Computed values

## tetragonal Mg4Pt3H4 (space group I4/mmm, tetragonal), spin-orbit: if heavy
Eliashberg theory (on r2SCAN's linear response, with PBEsol's spin-orbit correction) results
T_c from the isotropic Eliashberg equations using r2SCAN with any SOC correction applied: 0.2 K
anisotropic Eliashberg T_c (r2SCAN, with any spin-orbit correction): 0.4 K
λ_ep: 0.38
ω_log: 19.7 meV
electronic heat capacity coefficient calculated with r2SCAN, after any correction for spin-orbit interaction: 7.92 mJ/(mol K²)
intrinsic London penetration depth from r²SCAN, with any correction for spin-orbit coupling: 47 nm